We ran DFT (PBE) on TaNbN₂ (C2) and found that its unit cell volume is 262.6 Å³ and its number of formula units Z is 6.
When LaAl₂ (Cmmm) is calculated with DFT (r2SCAN), the volume of the conventional unit cell (42 atoms) is 1081 Å³.
We ran DFT (PBE) on PtInAl (F4̄3m) and found that its conventional cell volume is 241.4 Å³ and its number of formula units Z is 4.
We ran DFT (PBEsol) on Ta3Fe2 (I4/mmm) and found that its conventional cell volume (Z = 2) is 149.3 Å³.
When CaCoSi2 (P21/m) is calculated with DFT (r2SCAN), the unit cell volume is 131.2 Å³ and the number of formula units Z is 2.
We ran DFT-LDA on Ge₂Sc₂S₅ (P3̄m1) and found that its unit-cell volume is 174.3 Å³, its number of atoms in the cell is 9 and its volume per atom is 19.37 Å³.
We ran hybrid DFT (HSE06) on ZrTa₂Nb₂ (C2/m) and found that its volume of the conventional unit cell is 188.7 Å³ and its number of atoms in the cell is 10.
When Y₂CrMnO₆ (P6̄m2) is calculated with MACE-MPA-0 (machine-learned potential), the unit cell volume is 129.7 Å³ and the number of atoms in the cell is 10.